DFT results

SmPdGa (Pnma) by r²SCAN -> cell volume V 243.7 Å³, number of formula units Z 4